First-principles data

Crystal & Space group & Functional & Result \\
\hline
monoclinic Bi$_{5}$SbTe$_{4}$S$_{5}$ & Cm, No. 8 & rev-vdW-DF2 & cell volume V 895.1 Å³; number of formula units Z 2 \\
Ba3N2 & R-3c & r2SCAN & unit cell volume (hexagonal axes) 794.4 Å³; number of formula units Z 6; volume per atom 26.48 Å³ \\
tetragonal NbTaAl$_{2}$O$_{8}$ & I-4m2, No. 119 & LDA & unit cell volume (24 atoms) 249.6 Å³ \\
9R-RuBaO$_{3}$ & - & r2SCAN & cell volume V (hexagonal axes, 45 atoms) 621.5 Å³; volume per atom 13.81 Å³ \\
trigonal Sc$_{4}$PbTe$_{7}$ & P-3m1, No. 164 & rev-vdW-DF2 & unit cell volume (Z = 1) 367.2 Å³; volume per atom 30.60 Å³ \\
tetragonal CoSrSb$_{2}$S$_{5}$ & I4/mcm, No. 140 & r2SCAN & volume of the unit cell 842.8 Å³; number of atoms in the cell 36; volume per atom 23.41 Å³ \\
monoclinic ordered Sn$_{0.5}$Si$_{3.5}$C & Cm, No. 8 & r2SCAN & unit-cell volume 345.9 Å³; number of atoms in the cell 20 \\
TaNbN & Cm & r2SCAN & unit cell volume (Z = 6) 241.1 Å³; volume per atom 13.39 Å³ \\